r²SCAN+rVV10 with HSE06 band edges predicts that HfS2(0001) on CdZnTe2(112) [zincblende (110)] has a valence band discontinuity ΔE_v (positive if higher in HfS2) of -1.32 eV and a conduction band discontinuity ΔE_c (positive if higher in HfS2) of -1.00 eV.

r²SCAN+rVV10 with HSE06 band edges predicts that P-3m1 SnSe2(0001) on R-3m KErS2(0001) (remark: 4f levels left out) has a valence band discontinuity ΔE_v (positive if higher in SnSe2) of -0.79 eV and a conduction band discontinuity ΔE_c (positive if higher in SnSe2) of -2.72 eV.

r²SCAN+rVV10 with HSE06 band edges predicts that MgPSe3(0001) on SrCuAs(10-12) has a valence band discontinuity ΔE_v (positive if higher in MgPSe3) of -2.45 eV and a conduction band discontinuity ΔE_c (positive if higher in MgPSe3) of 0.03 eV.

r²SCAN+rVV10 with HSE06 band edges gives P63/mmc YCuO2(11-22) on I-42d CuInTe2(001) a valence band discontinuity ΔE_v (positive if higher in YCuO2) of -1.30 eV and a conduction band discontinuity ΔE_c (positive if higher in YCuO2) of 1.80 eV.